DFT results

PBEsol run on FeCo2NiB2 (Cm, no. 8) finished: volume of the unit cell (Z = 2) = 101.8 Å³
r2SCAN run on ScGaS2 (R-3m) finished: volume of the unit cell (hexagonal axes) = 251.9 Å³, number of formula units Z = 3
SOGGA run on Ti2NbMo3 (Pm, no. 6) finished: unit cell volume = 93.88 Å³, number of atoms in the cell = 6, volume per atom = 15.65 Å³
r2SCAN+D4 run on CsCl-type IrAl finished: cell volume = 26.58 Å³, number of atoms in the cell = 2
r2SCAN run on LiIr2Zn4 (I4/mmm, no. 139) finished: cell volume V = 207.3 Å³, number of formula units Z = 2, volume per atom = 14.81 Å³
PBEsol run on W8NbMo (P-1, no. 2) finished: volume of the conventional unit cell = 157.9 Å³, number of atoms in the cell = 10
PET-OMat-S (machine-learned potential) run on MnNi3 (P6_3/mmc, no. 194) finished: unit cell volume = 90.25 Å³, number of atoms in the cell = 8
r2SCAN run on Cs3Li3As2 (R-3m) finished: unit cell volume (hexagonal axes) = 821.3 Å³, number of atoms in the cell = 24, volume per atom = 34.22 Å³
PBEsol run on Pb2HfTiO6 (P4/mmm, no. 123) finished: cell volume (10 atoms) = 130.5 Å³
r2SCAN+rVV10 run on Cs2RbH3 (P-3m1, no. 164) finished: cell volume V (Z = 1) = 176.4 Å³
HSE06 run on W2Ti2Ge3Si5 (P4mm, no. 99) finished: unit cell volume = 170.8 Å³, number of formula units Z = 1
r2SCAN run on ZrTa5C3Ge3 (P3m1) finished: unit-cell volume (Z = 1) = 208.1 Å³
HSE12s run on Pd5NiGe4 (Pm, no. 6) finished: unit cell volume (Z = 1) = 152.7 Å³
r2SCAN run on LaPr2SmO4Se3 (Amm2, no. 38) finished: cell volume = 448.1 Å³, number of atoms in the cell = 22
PET-OMat-S (machine-learned potential) run on Pt2AgZn (P4/mmm) finished: unit cell volume = 62.33 Å³, number of formula units Z = 1
HSE06 run on SrLaMnTaO6 (Pc) finished: cell volume V (20 atoms) = 264.4 Å³
SevenNet-0 (machine-learned potential) run on Ca6Pd5Ag (Cmmm, no. 65) finished: volume of the conventional unit cell = 543.9 Å³, number of atoms in the cell = 24, volume per atom = 22.66 Å³
PET-OMAD-S (machine-learned potential) run on CdHg2ZnS4 (P3m1, no. 156) finished: cell volume = 188.6 Å³, number of formula units Z = 1
PBEsol run on GeTiO4 (P312) finished: unit cell volume = 256.8 Å³, number of atoms in the cell = 12
PBEsol run on InGa2P2Sb (Imm2) finished: volume of the unit cell = 291.3 Å³, number of atoms in the cell = 12
r2SCAN run on NaAuBi (F-43m) finished: conventional cell volume = 308.6 Å³, number of atoms in the cell = 12, volume per atom = 25.72 Å³
r2SCAN+rVV10 run on La4Sb2Te (I4/mmm, no. 139) finished: conventional cell volume (28 atoms) = 940.2 Å³
PW91 run on Be12Ni (I4/mmm, no. 139) finished: unit cell volume = 208.2 Å³, number of formula units Z = 2, volume per atom = 8.008 Å³
PBE run on barium acetylide (BaC2) (R-3m, no. 166) finished: unit cell volume (hexagonal axes) = 176.0 Å³, number of formula units Z = 3
r2SCAN run on GaScInN3 (P2/m) finished: unit cell volume = 134.6 Å³, number of atoms in the cell = 12, volume per atom = 11.21 Å³
LDA run on CdHg2Zn5Te8 (Pm, no. 6) finished: unit-cell volume = 469.4 Å³, number of formula units Z = 1
PBEsol run on CaRuRh2B2 (Cmmm, no. 65) finished: unit cell volume = 307.7 Å³, number of formula units Z = 4
r2SCAN run on BaBiZnF7 (P2_1/c, no. 14) finished: unit-cell volume = 592.4 Å³, number of atoms in the cell = 40, volume per atom = 14.81 Å³
PBEsol run on D022-TiNi3 finished: volume of the unit cell (8 atoms) = 90.54 Å³
optB88-vdW run on OsPdAs (F-43m) finished: unit-cell volume (12 atoms) = 199.6 Å³, volume per atom = 16.63 Å³
PBEsol run on NiCoB2 (Pmn2_1, no. 31) finished: unit cell volume = 61.88 Å³, number of atoms in the cell = 8
HSE06+D3(BJ) run on elemental bromine (Br) (P2_1/c, no. 14) finished: conventional cell volume (4 atoms) = 128.4 Å³